DFT results

r2SCAN+rVV10 run on Hg₄PtCl₂ in No. 139 finished: formation energy per atom = -0.37 eV/atom
r2SCAN run on Ta₃C₂ in No. 166 finished: formation energy per atom = -0.75 eV/atom
r2SCAN run on Ni₅Pr in No. 191 finished: formation energy per atom = -0.22 eV/atom [measured: formation enthalpy -161 kJ/mol (298 K, aluminium solution calorimetry)]
r2SCAN run on Ti2V3C4 in C2/m finished: formation energy per atom = -0.74 eV/atom